DFT results

When C26H18Cl2N2Pd in P-1 is calculated with r²SCAN+rVV10, the effective mass of electrons is 2.80 m₀.
We ran revTPSS on BaCaPdO3 in C2/c (remark: doubtful: the gap is so narrow that the bands may be inverted) and found that its effective mass of electrons is 0.44 m₀.
When ordered Cs1.5K0.5CoBr4 in P-3m1 is calculated with r²SCAN+U+rVV10, the effective mass of electrons is 24.00 m₀.
We ran mTASK on C2H6Zn in P21/c (at 8 GPa) and found that its effective mass of electrons is 0.74 m₀.
We ran r²SCAN+rVV10 on InGaAlSb3 in Imm2 and found that its effective mass of electrons is 0.07 m₀.
When Cs3PbCd2F9 in P-3m1 is calculated with r2SCAN, the effective mass of electrons is 0.58 m₀.
We ran r²SCAN+rVV10 on Cs4La3BiS8 in R-3m and found that its effective mass of electrons is 0.65 m₀.
When C20H13IO2S in P-1 is calculated with r²SCAN+rVV10, the effective mass of electrons is 4.00 m₀.
We ran HSE06+D3 on gamma-GaSe (+1.5% axial strain in the [11-20] direction) and found that its effective mass of electrons is 0.15 m₀. Measurements on unstrained GaSe (phase not stated) find an electron mass of 0.3 m_e (along c, direct-gap conduction band minimum).
When In(SeO4)F in C2/m is calculated with r2SCAN, the effective mass of electrons is 0.48 m₀.
We ran r²SCAN+rVV10 on Ba2MgSnS5 in Cmc21 and found that its effective mass of electrons is 0.30 m₀.
When BaLa5Cr5TiO18 in P3 is calculated with r²SCAN+U, the effective mass of electrons is 4.60 m₀.
We ran r2SCAN on Na6PuO6 in R-3 and found that its effective mass of electrons is 20.00 m₀.
When CO2 in P42/mnm (at 2 GPa) is calculated with r²SCAN+D3(BJ), the effective mass of electrons is 0.80 m₀.
When CaHgF4 in P4/nmm (m/n superlattice, m = 2, n = 2) is calculated with r2SCAN, the effective mass of electrons is 0.57 m₀.
When Ba3SrRe2O9 in P63/m is calculated with r2SCAN, the effective mass of electrons is 5.00 m₀.